First-principles data

DFT-r2SCAN predicts that H2B2P2O7 (space group C2/c) has a formation energy of -2.0 eV per atom.
DFT-PBEsol gives ScSiS (space group P4/nmm) a formation energy of -1.3 eV per atom.
vdW-DF3-opt2 predicts that NbTeSe (space group P3m1) has a formation energy of -0.6 eV per atom.
DFT-r2SCAN gives KPt2S3 (space group R-3m) a formation energy of -0.8 eV per atom.
DFT-r2SCAN gives NaScCr2O8 (space group C2/m) a formation energy of -2.3 eV per atom.
r²SCAN+rVV10 predicts that Ca3LaBi3 (space group R3c) has a formation energy of -1.1 eV per atom.
DFT-r2SCAN predicts that Cs7PdP2 (space group Cmcm) has a formation energy of -0.3 eV per atom.
vdW-DF-cx gives CuGaS2 (space group R-3m) a formation energy of -0.4 eV per atom.